Computed values

compound & space group & functional & result & expt. \\
\hline
beta-strontium orthosilicate & #14 & r²SCAN & formation energy -3.30 eV per atom & formation enthalpy = -2329 kJ/mol (monoclinic) \\
V$_{2}$Ta$_{2}$SrO$_{11}$ & #8 & r²SCAN & electron density of states mass 1.5 m_e; effective density of conduction states at 300 K 4.5e+19 per cm³; distance to the next conduction band 0.03 eV; hole mass 3.2 m_e; hole density of states mass 4.5 m_e; effective density of valence states at 300 K 2.4e+20 per cm³ & - \\